ordered Mg<sub>0.5</sub>Zn<sub>0.5</sub>Y (space group P4/mmm) was studied in DFT-HSE06, where its formation energy equals -0.27 eV/atom.
Al<sub>7</sub>O<sub>24</sub>VY<sub>8</sub> (space group P-1) was studied in r²SCAN0, where its formation energy equals -3.69 eV/atom.
LiRu2Cu (space group P-3m1) was studied in r²SCAN+rVV10, where its formation energy equals 0.11 eV/atom.
Within DFT-r2SCAN, BiGa<sub>2</sub>O<sub>8</sub>Sb (space group Cmmm) is found to have a formation energy of -1.57 eV/atom.
Within SevenNet-0 (machine-learned potential), BiLi<sub>2</sub>SbSe<sub>4</sub> (space group P2/m) is found to have a formation energy of -0.69 eV/atom.
tetragonal neodymium indium germanide Nd₂InGe₂ (space group No. 127) was studied in DFT-r2SCAN, where its formation energy equals -0.84 eV/atom.
Within DFT-r2SCAN, I<sub>6</sub>O<sub>18</sub>PtRb<sub>2</sub> (space group R-3) is found to have a formation energy of -0.59 eV/atom.
IrRh<sub>4</sub>Zr (space group P4/mmm) was studied in DFT-r2SCAN, where its formation energy equals -0.48 eV/atom.
V13Mo2 (space group P-1) was studied in DFT-r2SCAN, where its formation energy equals -0.05 eV/atom.
Within DFT-r2SCAN, ZnSiO3 (space group C2/c) is found to have a formation energy of -2.34 eV/atom. When ZnSiO3 (phase not stated) is measured, the formation enthalpy is -1260 kJ/mol (298 K).
Within DFT-r2SCAN, K<sub>2</sub>SSe<sub>3</sub>ZnZr (space group Cm) is found to have a formation energy of -1.41 eV/atom.
AlNbPd<sub>2</sub> (space group P6<sub>3</sub>/mmc) was studied in MS-PBEl (remark: doubtful: it includes the strain energy of another functional's geometry), where its formation energy equals -0.56 eV/atom.